Computed values

Crystal & Space group & Method & Remark & Result \\
\hline
In$_4$O$_5$W & P2/c & r²SCAN & the magnetic order is undecided & net magnetic moment 0.24 μB/formula unit \\
SnTe$_4$V & P$\bar{6}$m2 & rVV10 & another spin order may be lower & magnetic moment 0.98 μB/formula unit \\
AgCdCuS$_4$Sn & I$\bar{4}$ & r²SCAN & - & total magnetic moment 0.00 μB per formula unit \\
La4SnGeN & Cmcm & r²SCAN & - & total spin moment 0.4 μB per formula unit \\
Ag$_2$S$_4$SiSr & I222 & r²SCAN & - & net moment 0.00 μB/formula unit \\
LaPt2Cd2 & I4/mmm & r²SCAN & - & total magnetic moment per formula unit 0.00 μB \\
BiScSe$_3$ & P2$_1$/m & r²SCAN+rVV10 & - & magnetic moment 0.00 μB/formula unit \\
FeMnNiPt & Pmmm & SCAN & - & magnetic moment per formula unit 0.00 μB \\